compound, symmetry, system, theory, remark, result
CdPt5P, P4/mmm, -, r²SCAN, -, calculated band gap E_g 0.00 eV
tetragonal TaTi4Al5, "P4/mmm, No. 123", -, GGA-PBEsol, -, D(E) averaged from about 0.2 eV below to about 0.2 eV above E_F 0.804 states/eV per atom; Voigt–Reuss–Hill shear modulus 73.41 GPa; modulus of elasticity (Hill average) 185.2 GPa; elastic stiffness c11 242.3 GPa; elastic stiffness c12 54.76 GPa; elastic stiffness c13 96.25 GPa
HgInAlTe4, I-4, -, r²SCAN, -, lowest optical phonon frequency at Γ (imaginary shown as negative) 39.77 cm^-1; mean phonon thermal conductivity κ_ph at a temperature of 300 K 1.701 W/(m K); basal-plane (⊥ c) lattice thermal conductivity at room temperature 1.669 W/(m K); lattice thermal conductivity in the c direction at room temperature 1.765 W/(m K); mean κ_lat of the monoisotopic crystal at room temperature 1.712 W/(m K)
C13H18BrNO, P21, -, r2SCAN+rVV10, -, formation energy from the elements -0.13 eV/atom
KN3, R-3m, -, G0W0+BSE, -, binding energy E_bind of the lowest momentum-direct exciton 4.151 eV; energy of the lowest optically active exciton 6.430 eV; 589 nm refractive index with excitonic contributions included 1.543
rhombohedral LaYPS, "R3m, No. 160", -, r²SCAN, -, rigidity modulus 52.5 GPa; modulus of elasticity 131 GPa; Poisson's ratio σ 0.24; mass density 4.96 g/cm^3; bulk modulus under hydrostatic loading 85.4 GPa; universal elastic anisotropy index 0.86
monoclinic Li3Y2AlS6, "C2/m, No. 12", -, HSE, -, calculated smallest valence-to-conduction band separation at the same k-point 3.25 eV; calculated band gap in the presence of spin-orbit coupling 2.83 eV
La2NbPt3Si4, P-4m2, -, r²SCAN, -, average atomic basin volume of lanthanum from Bader analysis 20.4 Å³; average atomic basin volume of niobium from Bader analysis 16.2 Å³; average atomic basin volume of platinum from Bader analysis 24.3 Å³; average atomic basin volume of silicon from Bader analysis 14.5 Å³
hexagonal Ti4InC2As, "P-6m2, No. 187", -, r²SCAN, -, spectral reflectance R(λ) at 450 nm 46 %; spectral reflectance R(λ) at 550 nm 48 %; spectral reflectance R(λ) at 633 nm 50 %; spectral reflectance R(λ) at 650 nm 49 %
monoclinic Ta3VGa4, "Cm, No. 8", -, r²SCAN, -, mass density 11.50 g/cm^3; average nearest-neighbor distance 2.549 Å; a-axis length 6.529 Å; unit-cell parameter b 7.845 Å; lattice constant c 5.227 Å; lattice parameter β (conventional cell) 109.8 degrees
monoclinic Sr5Ga6O14, "P2_1/c, No. 14", "Si atom occupying a Ga lattice site, Wyckoff site 4e at 0.39, 0.06, 0.21, growth conditions giving the lowest defect formation energy", r2SCAN with HSE06 band edges, -, formation energy in the +1 charge state with the Fermi level at the valence band maximum -2.62 eV; formation energy in the 0 charge state with the Fermi level at the valence band maximum 2.10 eV
BaMg2CrH8, P-3m1, -, r²SCAN, -, formation energy from the elements -0.32 eV/atom
non-crystalline C0.78H0.22 (2.332 g/cm3), -, -, r2SCAN+rVV10, a learned potential made the glass, amorphous limit of thermal conductivity (Cahill–Pohl) at room temperature 1.9 W/(m K); Cahill–Pohl κ_min(T → ∞) 4.1 W/(m K); longitudinal elastic wave speed 12.4 km s⁻¹; transverse sound velocity v_t 7.11 km s⁻¹
orthorhombic Na5OsO4N, "Cmcm, No. 63", -, r²SCAN, -, electron density-of-states effective mass 2.4 m_0; electron effective density of states (Nc) at room temperature 9.3e+19 cm^-3; energy distance from the lowest conduction band to the next 0.04 eV; effective hole mass 9.9 m_0; hole density-of-states effective mass 16 m_0; N_v at room temperature 1.7e+21 cm^-3
triclinic C4H12Cu3Mo2N2O10, "P-1, No. 2", -, r2SCAN+U+rVV10, without LO-TO splitting, highest optical phonon frequency at Γ 3561 cm^-1
rhombohedral ZnGaPS(11-20) surface, "R3m, No. 160", -, r2SCAN+rVV10, -, VBM depth below vacuum 5.89 eV
monoclinic Ba3B2S6, "C2/m, No. 12", -, HSE, -, calculated smallest valence-to-conduction band separation at the same k-point 3.31 eV; calculated band gap in the presence of spin-orbit coupling 3.18 eV
Co3Pd, P63/mmc, -, WC, -, D(E) averaged from about 0.2 eV below to about 0.2 eV above E_F 0.624 states/eV per atom; electron spin polarization in an energy window around E_F -53.34 %; highest spin moment of any atom 1.878 μB
monoclinic CsCrP2S7, "C2, No. 5", -, r²SCAN, -, energy above the convex hull 0.0 meV atom⁻¹; cohesive energy of the solid 3.62 eV/atom; mass density 2.72 g/cm^3
orthorhombic Sr3Pd3Zn2, "Cmcm, No. 63", -, r²SCAN, -, Pd 4d electron count per atom (filled states) 9.7; occupied Pd 4d band center relative to the Fermi level -2.79 eV; Zn 3d electron count per atom (filled states) 10; occupied Zn 3d band center relative to the Fermi level -7.28 eV
Na4PuO4(OH)3·2H2O, P-1, -, r²SCAN, -, stiffness coefficient c24 -1.0 GPa; stiffness coefficient c25 -0.2 GPa; stiffness coefficient c26 -0.6 GPa; stiffness coefficient c34 -4.7 GPa; stiffness coefficient c35 -2.1 GPa; stiffness coefficient c36 1.9 GPa
ZnAlPS, R3m, at 600 K, r²SCAN, -, median phonon mean free path for heat conduction 58 nm; median speed of heat-carrying phonons 3.3 km s⁻¹; median lifetime of heat-carrying phonons 16 ps
non-crystalline Bi2O3-TiO2 (molar ratio 33.3:66.7), -, -, r2SCAN+rVV10, a learned potential made the glass, dielectric constant (electronic part) 5.51; static dielectric constant 35.2
rhombohedral Ti2Ru3As2(01-12) surface, "R3m, No. 160", "terminated by a half layer of Ru over As, from the bulk band edges", r²SCAN, -, VBM depth below vacuum 4.56 eV